Calculated properties

| Crystal | Symmetry | System | Theory | Cubic forces at classical thermal displacements percent of harmonic | Four phonon percent of heat carrying phonons scattering | Tunnelling percent of conductivity |
|---|---|---|---|---|---|---|
| Sr₂NBr | R-3m | T/K = 600 | r2SCAN | 24 | 18 | 11 |